DFT results

formula  space group  method  mean electron effective mass [electron masses]
K$_{2}$SrPaS$_{4}$  P2/m  r²SCAN+rVV10  6.20